Computed values

At the r2SCAN level, tetragonal AlAu$_{3}$Ba$_{2}$Ga$_{4}$ (No. 115) shows a quadrupole coupling size (Al) of 6.30 MHz and a highest NQR line (Al) of 1.89 MHz.
At the HSE06 level, monoclinic S$_{2}$SbSc (No. 15) shows a density of states within about 0.2 eV of the Fermi level of 0.151 states/eV per atom.
According to HSE06+D3(BJ), trigonal Pd$_{2}$Se$_{3}$SnTe$_{3}$ (No. 156) has a density of states within about 0.2 eV of the Fermi level of 0.378 states/eV per atom.
At the r2SCAN level, NbVCrRu (P4mm) shows a states at the Fermi level of 0.55 per eV per atom.
At the r²SCAN+rVV10 level, orthorhombic BaS$_{4}$Y$_{2}$ (No. 63) (T = 300 K) shows a median free path (heat carriers) of 36 nm, a median speed (heat carriers) of 2.5 km/s and a median lifetime (heat carriers) of 12 ps.
At the r2SCAN level, cubic Ba$_{2}$O$_{6}$SbSn (No. 225) shows a states at the Fermi level of 0.082 per eV per atom.
At the r²SCAN0 level, Ca16Zr15RuO48 (P-1) shows an energy of formation of -3.6 eV/atom.
At the r2SCAN level, Nb3SiN (Cmcm) shows a unscreened plasma energy of free electrons of 3.48 eV, a least unscreened plasma energy over polarisations of 2.38 eV, a lowest plasmon of 20.46 eV, a sunlight absorbed by an opaque piece of 39 %, a daylight through a 10 nm film of 18 % and a width of hyperbolic range of 0.00 eV.
According to PBEsol, CdTaNO2 (P4mm) has a mean electron mass of 0.26 m_e.
According to r²SCAN+rVV10, Fm-3m Ag(111) on I41/amd BaCu2O2(100) (remark: this method failed a lab check: work of separation) has a work of separation of 1.05 J/m².
At the r2SCAN level, tetragonal PdPtSc$_{2}$ (No. 123) shows a shear modulus of 43.5 GPa, a Young's modulus of 118 GPa, a Poisson ratio of 0.36, a density of 9.15 g/cm³, a hydrostatic bulk modulus of 137 GPa and a universal anisotropy index of 0.16.
According to r2SCAN, rhombohedral Ce$_{3}$NpO$_{8}$ (No. 166) has a net moment of 0.2 μB/atom.